Crystal, Symmetry, Case, Functional, MLIP-BTE fraction of phonon thermal conductivity arising from intermode tunneling at 300 K [%], "Proportion of heat-carrying phonon scattering due to 4-phonon interactions at 300 K (Peierls-Boltzmann equation, machine-learning force field) [%]", "Phonon mean free path at 50% cumulative lattice thermal conductivity at 300 K (BTE, machine-learning potential) [nm]", 300 K lattice thermal conductivity (LTC) along a from the Peierls–Boltzmann equation using a machine-learned potential [W/m·K], "κL along b at 300 K (BTE, MLIP) [W/m·K]", "κL,c(300 K) from MLIP + phonon BTE [W/m·K]", lab value
AuSbS2, C2/c, temperature: 300, "Boltzmann equation in PET-MAD, on a structure that the potential relaxed and DFT didn't", 24.00, 12.0, 5.8, 0.46, 0.33, 0.62, -
CuO, Cccm, temperature: 300, "Boltzmann equation in PET-MAD, on a structure that the potential relaxed and DFT didn't", 1.24, 9.9, 64.9, 33.88, 37.13, 25.84, "CuO (C2/c): thermal conductivity 13.5 W/(m K) (298 K), thermal conductivity 17.6 W/(m K) (300 K)"
NaAg3PbNiO6, P312, temperature: 300, "Boltzmann equation in PET-MAD, on a structure that the potential relaxed and DFT didn't", 4.27, 7.2, 20.4, 3.75, 3.75, 5.46, -